DFT results

Within DFT-r2SCAN, Ga₂RhMn (P4/mmm) is found to have an imaginary part of the interband dielectric function at 0.5 eV of 25, an imaginary part of the interband dielectric function at 0.75 eV of 24, an imaginary part of the interband dielectric function at 1 eV of 22, an imaginary part of the interband dielectric function at 1.25 eV of 19, an imaginary part of the interband dielectric function at 1.5 eV of 17 and an imaginary part of the interband dielectric function at 2 eV of 14.

Within DFT-r2SCAN, NiZrSc₄ (P4/mmm) is found to have an imaginary part of the interband dielectric function at 3 eV of 11 and an imaginary part of the interband dielectric function at 5 eV of 6.6.

WFeRh2 (I4/mmm) was studied in DFT-r2SCAN, where its imaginary part of the interband dielectric function at 0.5 eV equals 27, its imaginary part of the interband dielectric function at 0.75 eV equals 18, its imaginary part of the interband dielectric function at 1 eV equals 24, its imaginary part of the interband dielectric function at 1.25 eV equals 31, its imaginary part of the interband dielectric function at 1.5 eV equals 33 and its imaginary part of the interband dielectric function at 2 eV equals 39.

Within DFT-r2SCAN, Ni₂₁Ta₂B₆ (Fm3̄m) is found to have an imaginary part of the interband dielectric function at 3 eV of 14 and an imaginary part of the interband dielectric function at 5 eV of 8.4.

Within DFT-r2SCAN, In₂Pd₂La (I4/mmm) is found to have an imaginary part of the interband dielectric function at 0.5 eV of 81, an imaginary part of the interband dielectric function at 0.75 eV of 43, an imaginary part of the interband dielectric function at 1 eV of 25, an imaginary part of the interband dielectric function at 1.25 eV of 20, an imaginary part of the interband dielectric function at 1.5 eV of 13 and an imaginary part of the interband dielectric function at 2 eV of 9.5.

Within DFT-r2SCAN, Rh₃YH₆ (R32) is found to have an imaginary part of the interband dielectric function at 3 eV of 6.4 and an imaginary part of the interband dielectric function at 5 eV of 7.0.

Within DFT-r2SCAN, VPd2Au2 (I4/mmm) is found to have an imaginary part of the interband dielectric function at 0.5 eV of 120, an imaginary part of the interband dielectric function at 0.75 eV of 59, an imaginary part of the interband dielectric function at 1 eV of 39, an imaginary part of the interband dielectric function at 1.25 eV of 32, an imaginary part of the interband dielectric function at 1.5 eV of 27 and an imaginary part of the interband dielectric function at 2 eV of 22.

Within DFT-r2SCAN, Ir₃Ni (Imm2) is found to have an imaginary part of the interband dielectric function at 3 eV of 23 and an imaginary part of the interband dielectric function at 5 eV of 7.8.